DFT results

Na10Cu5Ti4SnO20 (C2/m) by r²SCAN+U => cell volume V (Z = 2) 862.4 Å³, volume per atom 10.78 Å³